Calculated properties

r²SCAN gives Ba3Ga3Ge2 [Cmcm] a 5d-projected local density of states at the Fermi level per eV per barium atom of 0.34, a 4s-projected local density of states at the Fermi level per eV per gallium atom of 0.024, a 4p-projected local density of states at the Fermi level per eV per gallium atom of 0.24, a 4s-projected local density of states at the Fermi level per eV per germanium atom of 0.014 and a 4p-projected local density of states at the Fermi level per eV per germanium atom of 0.11. r²SCAN gives ilmenite KSbO3 (300 K) a median velocity of phonons carrying heat along the best-conducting direction of 2.6 km s⁻¹ and a median phonon lifetime (heat-carrying modes, κ_max direction) of 11 ps. r2SCAN with HSE06 band edges predicts that the N_O defect in Li6Ho(BO3)3 [P2_1/c] (Wyckoff 4e, fractional coordinates (0.35, 0.69, 0.16), defect formation energy minimized over allowed chemical potentials) has a defect formation energy at the valence band maximum (q = +1) of 1.99 eV, a defect formation energy at the valence band maximum (q = 0) of 2.66 eV and a defect formation energy at the valence band maximum (q = -1) of 5.14 eV. SevenNet-0 (machine-learned potential) predicts that ilmenite-type ZnTiO3 [R-3] has a cell volume per atom of 10.7 Å³ per atom. r²SCAN predicts that Ag3ReCl2F6 [C2/m] has an antiferromagnetic transition temperature of 4.4 K, a mean-field estimate of the ordering temperature of 6.5 K, a paramagnetic Curie temperature θp of -1.4 K, a spin-wave bandwidth of 2.0 meV, a maximum magnon propagation speed of 0.82 km s⁻¹ and a minimum magnon velocity v_min of 0.49 km s⁻¹. r²SCAN predicts that ReTeS [F-43m] has a highest thickness-shear piezoelectric coupling K² of 0.1 %, a maximum effective transverse piezoelectric coefficient e31,f of 0.07 C/m2 and a max. energy harvesting FoM of 0.03 GPa. WC predicts that BiGaWO6 [P312] has a calculated electronic band gap of 1.66 eV. HISS gives W2VO6 [P4_2/mnm] a net spin moment of 0.33 μ_B/atom. r²SCAN predicts that Y4CAsS2 [I4/mmm] has an unscreened free-carrier plasma energy ħω_p of 3.68 eV, a minimum unscreened plasma energy over polarizations of 3.56 eV, a lowest volume plasmon energy Ep of 17.21 eV, a percentage of solar radiation absorbed by an opaque slab of 65 %, a daylight transmittance of a 10 nm film of 53 % and a hyperbolic bandwidth of 0.00 eV. HSE06+D3(BJ) predicts that ordered SiS1.5Se0.5 [P1] has a cell volume per atom of 24.1 Å³ per atom. r²SCAN gives ordered Cd0.8Zn0.2S [R3m] (300 K) an intragranular κ_lat along the a axis (grain size 100 nm) of 4.2 W/(m K), a phonon thermal conductivity in the b direction inside one 100 nm grain of 4.2 W/(m K) and a κL along c in a single 100 nm grain of 2.7 W/(m K). r²SCAN gives TlInO3 [R-3] a cell volume per atom of 13.6 Å³ per atom. r2SCAN+rVV10 gives rhombohedral LaCuO2(01-12) on an orthorhombic TlI(111) substrate a work of separation W_sep of 0.553 J m-2, a shortest interfacial contact distance of 2.48 Å and an interface dipole Δ of -0.819 eV. r²SCAN predicts that K2Mn3S4 [P2/c] has a net spin moment of 0.00 μ_B/atom. r²SCAN gives Lu2Cu(SO4)2(TeO3)2 [P-1] (300 K) a median phonon group velocity (heat-carrying modes, minimum-κ direction) of 1.3 km s⁻¹ and a median phonon lifetime (heat-carrying modes, minimum-κ direction) of 9.9 ps. r2SCAN+rVV10 gives AgScP2S6 [P-31c] a sum of the 0 K compliance matrix elements S11 and S12 of 8.10 1/TPa, an elastic compliance S13 at 0 K of -2.47 1/TPa and an elastic compliance S33 at 0 K of 35.6 1/TPa.